Simulation summary

We ran r²SCAN on LiSbS2 (Pna21) and found that its volume of the unit cell is 350.2 Å³ and its number of atoms in the cell is 16.
We ran r2SCAN+rVV10 on Se2S6 (Fddd) and found that its volume of the unit cell is 3363 Å³ and its number of atoms in the cell is 128.
We ran SCAN+rVV10 on BeZn3SSe3 (P3m1) and found that its unit cell volume is 161.7 Å³, its number of formula units Z is 1 and its volume per atom is 20.22 Å³.
We ran r²SCAN on K3NaN4Br2 (Cm) and found that its unit cell volume is 472.9 Å³, its number of atoms in the cell is 20 and its volume per atom is 23.64 Å³.
When Cd2Cu3Ga (P63/mmc) is calculated with SevenNet-l3i5 (machine-learned potential), the cell volume V (12 atoms) is 184.3 Å³.
We ran PET-OMAD-S (machine-learned potential) on Nb2Zr2B3 (C2/m) and found that its cell volume (Z = 2) is 204.7 Å³ and its volume per atom is 14.62 Å³.
We ran PET-OMat-S (machine-learned potential) on Fe5Co2Pd3 (P4/mmm) and found that its cell volume V is 129.1 Å³ and its number of formula units Z is 1.
We ran PET-OMAD-S (machine-learned potential) on Pt5Al (P4/mmm) and found that its conventional cell volume is 88.16 Å³ and its number of atoms in the cell is 6.
When titanium monosulphide (I41md) is calculated with GGA-PBEsol, the unit cell volume (8 atoms) is 114.2 Å³.
When KInS2 (R-3m) is calculated with PET-OMat-S (machine-learned potential), the volume of the conventional unit cell (hexagonal axes) is 295.9 Å³ and the number of atoms in the cell is 12.
We ran SevenNet-0 (machine-learned potential) on Sr2ZnTeO6 (C2/m) and found that its volume of the unit cell (20 atoms) is 261.2 Å³.
When Na2InNpO6 (P21/c) is calculated with r²SCAN, the volume of the conventional unit cell (20 atoms) is 258.6 Å³.